AgScLa (P4/nmm)
functional: DFT-r2SCAN
elastic constant C11: 79.8 GPa
elastic constant C12: 35.3 GPa
elastic constant C13: 46.5 GPa
elastic constant C33: 96.0 GPa
elastic constant C44: 11.2 GPa
elastic constant C66: 25.9 GPa

C18H12CuIN6S2 (P-1)
functional: r2SCAN+rVV10
elastic constant C11: 15.3 GPa
elastic constant C12: 9.2 GPa
elastic constant C13: 11.2 GPa
elastic constant C22: 25.7 GPa
elastic constant C23: 15.6 GPa
elastic constant C33: 24.1 GPa

MoZrB2 (Amm2)
functional: DFT-r2SCAN
elastic constant C44: 198 GPa
elastic constant C55: 185 GPa
elastic constant C66: 215 GPa

C9H13NO6S (P2_1)
functional: r2SCAN+rVV10
elastic constant C11: 23.9 GPa
elastic constant C12: 20.9 GPa
elastic constant C13: 11.5 GPa
elastic constant C22: 28.2 GPa
elastic constant C23: 13.4 GPa
elastic constant C33: 63.8 GPa

In6Ni6Ca (Immm)
functional: DFT-r2SCAN
elastic constant C44: 39.7 GPa
elastic constant C55: 55.4 GPa
elastic constant C66: 41.4 GPa

V4CrMnO12 (P1)
functional: r2SCAN+U
elastic constant C11: 109 GPa
elastic constant C12: 48.7 GPa
elastic constant C13: 49.9 GPa
elastic constant C22: 133 GPa
elastic constant C23: 32.3 GPa
elastic constant C33: 120 GPa

V4MnMgO12 (C2)
functional: r2SCAN+U
elastic constant C44: 25.4 GPa
elastic constant C55: 31.2 GPa
elastic constant C66: 42.9 GPa
elastic constant C15: -1.3 GPa
elastic constant C25: -5.9 GPa
elastic constant C35: -1.1 GPa

moganite (silicon dioxide)
functional: DFT-r2SCAN
elastic constant C46: 9.4 GPa

Rh4SbAs3 (Pm)
functional: DFT-r2SCAN
elastic constant C44: 71.7 GPa
elastic constant C55: 70.5 GPa
elastic constant C66: 76.1 GPa
elastic constant C15: 6.6 GPa
elastic constant C25: 1.2 GPa
elastic constant C35: -9.8 GPa

Ni3Fe (C2/m)
functional: DFT-r2SCAN
elastic constant C44: 112 GPa
elastic constant C55: 101 GPa
elastic constant C66: 56.7 GPa
elastic constant C15: 14.7 GPa
elastic constant C25: 33.3 GPa
elastic constant C35: -46.6 GPa

C7H8N2O3S (P-1)
functional: r2SCAN+rVV10
elastic constant C44: 9.6 GPa
elastic constant C55: 7.1 GPa
elastic constant C66: 9.4 GPa
elastic constant C14: 2.8 GPa
elastic constant C15: 2.3 GPa
elastic constant C16: -1.2 GPa

AuCu4Ca (F-43m)
functional: DFT-r2SCAN
elastic constant C11: 153 GPa
elastic constant C12: 87.2 GPa
elastic constant C44: 36.7 GPa

In3Rh2NiZr2Hf (Amm2)
functional: DFT-r2SCAN
elastic constant C11: 181 GPa
elastic constant C12: 115 GPa
elastic constant C13: 113 GPa
elastic constant C22: 223 GPa
elastic constant C23: 122 GPa
elastic constant C33: 219 GPa

NiSbSe4 (P2/m)
functional: r2SCAN+rVV10
elastic constant C46: -2.1 GPa

brannerite-type copper(II) metavanadate (C2/m)
functional: DFT-r2SCAN
remark: elastically unstable
elastic constant C44: -44.7 GPa
elastic constant C55: 58.7 GPa
elastic constant C66: 19.2 GPa
elastic constant C15: -27.2 GPa
elastic constant C25: -54.1 GPa
elastic constant C35: -62.2 GPa

AgCoZr4 (P4/mmm)
functional: DFT-r2SCAN
elastic constant C11: 194 GPa
elastic constant C12: 54.6 GPa
elastic constant C13: 89.1 GPa
elastic constant C33: 147 GPa
elastic constant C44: 66.8 GPa
elastic constant C66: 42.0 GPa

La4SiBiTe2 (P2/m)
functional: r2SCAN+rVV10
elastic constant C44: 49.0 GPa
elastic constant C55: 47.1 GPa
elastic constant C66: 34.0 GPa
elastic constant C15: -19.3 GPa
elastic constant C25: 19.6 GPa
elastic constant C35: -0.8 GPa

Sc8Si3Te4S (R-3m)
functional: DFT-r2SCAN
elastic constant C11: 137 GPa
elastic constant C12: 37.9 GPa
elastic constant C13: 48.9 GPa
elastic constant C33: 129 GPa
elastic constant C44: 58.5 GPa
elastic constant C14: -14.9 GPa

Al3GaIrSr (Pmma)
functional: DFT-r2SCAN
elastic constant C11: 136 GPa
elastic constant C12: 60.6 GPa
elastic constant C13: 32.1 GPa
elastic constant C22: 151 GPa
elastic constant C23: 41.2 GPa
elastic constant C33: 100 GPa

C22H34MnN6O12 (P-1)
functional: r2SCAN+rVV10
elastic constant C44: 9.6 GPa
elastic constant C55: 9.9 GPa
elastic constant C66: 6.7 GPa
elastic constant C14: 1.3 GPa
elastic constant C15: -2.9 GPa
elastic constant C16: 3.2 GPa

Cr2P3O11 (C2/c)
functional: r2SCAN+U
elastic constant C44: 89.6 GPa
elastic constant C55: 64.0 GPa
elastic constant C66: 43.2 GPa
elastic constant C15: -6.7 GPa
elastic constant C25: -8.2 GPa
elastic constant C35: -3.1 GPa

Cs2B12Cl12 (R-3)
functional: DFT-r2SCAN
elastic constant C15: -0.5 GPa

H-type lanthanum pyrosilicate
functional: DFT-r2SCAN
elastic constant C45: -3.1 GPa
elastic constant C46: 6.6 GPa
elastic constant C56: 2.5 GPa

ZnMoTeO6 (P21212)
functional: r2SCAN+rVV10
elastic constant C11: 177 GPa
elastic constant C12: 83.4 GPa
elastic constant C13: 36.2 GPa
elastic constant C22: 156 GPa
elastic constant C23: 20.0 GPa
elastic constant C33: 87.5 GPa

PdBaTeO6 (P312)
functional: DFT-r2SCAN
elastic constant C11: 194 GPa
elastic constant C12: 97.4 GPa
elastic constant C13: 58.9 GPa
elastic constant C33: 123 GPa
elastic constant C44: 36.6 GPa
elastic constant C15: -14.5 GPa

Cu3Pd2Ca (P6/mmm)
functional: DFT-r2SCAN
elastic constant C11: 167 GPa
elastic constant C12: 79.7 GPa
elastic constant C13: 81.5 GPa
elastic constant C33: 234 GPa
elastic constant C44: 50.7 GPa

AlSbSe4 (C2/m)
functional: r2SCAN+rVV10
elastic constant C44: 40.0 GPa
elastic constant C55: 11.8 GPa
elastic constant C66: 4.9 GPa
elastic constant C15: -2.7 GPa
elastic constant C25: -0.9 GPa
elastic constant C35: -13.2 GPa

Ca4YSe5 (I4/mmm)
functional: r2SCAN+rVV10
elastic constant C11: 111 GPa
elastic constant C12: 52.5 GPa
elastic constant C13: 18.5 GPa
elastic constant C33: 138 GPa
elastic constant C44: 30.2 GPa
elastic constant C66: 63.0 GPa

zinc aluminum selenide (I-42m)
functional: DFT-r2SCAN
elastic constant C11: 70.4 GPa
elastic constant C12: 43.7 GPa
elastic constant C13: 30.7 GPa
elastic constant C33: 67.3 GPa
elastic constant C44: 33.8 GPa
elastic constant C66: 48.0 GPa

Ga2SrGe2O8 (P2_1/c)
functional: DFT-r2SCAN
elastic constant C46: -2.6 GPa

Pd4TiZr2As4 (Pm)
functional: DFT-r2SCAN
elastic constant C11: 183 GPa
elastic constant C12: 106 GPa
elastic constant C13: 89.8 GPa
elastic constant C22: 196 GPa
elastic constant C23: 108 GPa
elastic constant C33: 247 GPa

WDyO4Cl (C2/m)
functional: DFT-r2SCAN
elastic constant C44: 16.6 GPa
elastic constant C55: 36.3 GPa
elastic constant C66: 4.0 GPa
elastic constant C15: 10.0 GPa
elastic constant C25: -1.7 GPa
elastic constant C35: -5.0 GPa